Calculated properties

At the r2SCAN+U and HSE06 level, MnV$_5$O$_{12}$ (C2, No. 5) (remark: signs depend on the cell's orientation) shows a piezoelectric stress coefficient (e34) of -0.12 C/m² and a piezoelectric stress coefficient (e36) of -0.13 C/m².
According to r2SCAN+U and HSE06, MnCrAsO$_6$ (P4$_2$nm, No. 102) (remark: signs depend on the cell's orientation) has a piezoelectric stress coefficient (e15) of 0.16 C/m², a piezoelectric stress coefficient (e31) of 0.16 C/m² and a piezoelectric stress coefficient (e33) of -0.11 C/m².
At the r2SCAN+U and HSE06 level, InSnMoO$_6$ (P4$_2$nm, No. 102) (remark: signs depend on the cell's orientation) shows a piezoelectric stress coefficient (e15) of 0.11 C/m², a piezoelectric stress coefficient (e31) of -0.07 C/m² and a piezoelectric stress coefficient (e33) of -0.33 C/m².
At the r2SCAN level, Zr7O11N2 (P1) (remark: signs depend on the cell's orientation) shows a piezoelectric stress coefficient (e11) of -0.99 C/m², a piezoelectric stress coefficient (e12) of -0.67 C/m², a piezoelectric stress coefficient (e13) of -0.53 C/m², a piezoelectric stress coefficient (e14) of -0.14 C/m², a piezoelectric stress coefficient (e15) of -0.35 C/m² and a piezoelectric stress coefficient (e16) of -0.33 C/m².
At the r2SCAN level, CaLaMgNbO$_6$ (Cm, No. 8) (remark: signs depend on the cell's orientation) shows a piezoelectric stress coefficient (e31) of -0.31 C/m², a piezoelectric stress coefficient (e32) of -0.17 C/m², a piezoelectric stress coefficient (e33) of -0.11 C/m² and a piezoelectric stress coefficient (e35) of -0.19 C/m².
According to r2SCAN and HSE06, AgCrTeO$_6$ (Cc, No. 9) (remark: signs depend on the cell's orientation) has a piezoelectric stress coefficient (e11) of 0.54 C/m², a piezoelectric stress coefficient (e12) of -0.15 C/m², a piezoelectric stress coefficient (e13) of -0.03 C/m², a piezoelectric stress coefficient (e15) of 0.01 C/m², a piezoelectric stress coefficient (e24) of 0.04 C/m² and a piezoelectric stress coefficient (e26) of -0.22 C/m².
At the r2SCAN level, ε-vanadyl phosphate (Cc, No. 9) (remark: signs depend on the cell's orientation) shows a piezoelectric stress coefficient (e31) of 0.15 C/m², a piezoelectric stress coefficient (e32) of 0.07 C/m², a piezoelectric stress coefficient (e33) of 0.80 C/m² and a piezoelectric stress coefficient (e35) of 0.40 C/m².
At the r2SCAN level, Cd3O2S (Cc) (remark: signs depend on the cell's orientation) shows a piezoelectric stress coefficient (e31) of 0.40 C/m², a piezoelectric stress coefficient (e32) of 0.42 C/m², a piezoelectric stress coefficient (e33) of -0.82 C/m² and a piezoelectric stress coefficient (e35) of -0.02 C/m².